DFT results

- Pb6SeS2Te3 in P31m: PBE unit-cell volume 481.1 Å³, number of formula units Z 1